First-principles data

CaMnGe (P4/nmm) by r2SCAN -> total magnetic moment 0.00 μB per formula unit
Rb2AgScF6 (Fm-3m) by r2SCAN -> total magnetic moment 0.00 μB/formula unit